Simulation summary

## Li2CeI6 [No. 162]
r²SCAN+rVV10 results
hole mass (in the ab plane): 1.5 m_e
hole mass (along c): 1.9 m_e

## LiScOS [No. 14]
r2SCAN results
hole mass (at 2° from [10−1]): 0.62 m_e
hole mass (along b): 2.1 m_e
hole mass (along [101]): 5.4 m_e

## Rb2Ag2PuSe4 [No. 12]
r²SCAN+rVV10 results
hole mass (along b): 0.44 m_e
hole mass (along a): 4.3 m_e

## Li4Sc3InS8 [No. 166]
r2SCAN results
hole mass (in the ab plane): 0.83 m_e
hole mass (along c): 1.2 m_e

## BeVF4 [No. 63]
r²SCAN+U results
hole mass (along b): 29 m_e
hole mass (along c): 48 m_e

## Rb2TlBr5 [No. 107]
r²SCAN+rVV10 results
hole mass (in the ab plane): 1.1 m_e
hole mass (along c): 10 m_e

## C20H20CoN6O10 [No. 2]
r²SCAN+rVV10 results
hole mass (at 5° from a): 50 m_e

## hexagonal boron nitride
r²SCAN+rVV10 results
hole mass (in the ab plane): 0.90 m_e
hole mass (along c): 12 m_e

## hexagonal elpasolite Cs2NaGaF6
r2SCAN results
hole mass (in the ab plane): 32 m_e
hole mass (along c): 45 m_e

## NaBi2OsO6 [No. 146]
r2SCAN results
hole mass (in the ab plane): 4.4 m_e
hole mass (along c): 3.8 m_e

## C14H15NO3 [P21]
r²SCAN+rVV10 results
hole mass (along b): 9.1 m_e
hole mass (at 20° from a): 12 m_e
hole mass (at 20° from the normal to the ab plane): 17 m_e

## Cs3Li2ScBr8 [P-3m1]
r²SCAN+rVV10 results
hole mass (in the ab plane): 8.7 m_e

## CuAuSe2S2 [No. 11]
r2SCAN results
hole mass (at 4° from [10−1]): 0.58 m_e
hole mass (along b): 1.1 m_e
hole mass (at 25° from the normal to the bc plane): 1.3 m_e

## Ba2CaTe3 [No. 164]
r²SCAN+rVV10 results
hole mass (in the ab plane): 0.73 m_e
hole mass (along c): 0.51 m_e

## SnGeVO6 [No. 102]
r²SCAN+U results
hole mass (in the ab plane): 5.7 m_e
hole mass (along c): 10 m_e

## SrAl3(BO3)4 [R32]
r2SCAN results
hole mass (in the ab plane): 5.5 m_e
hole mass (along c): 5.4 m_e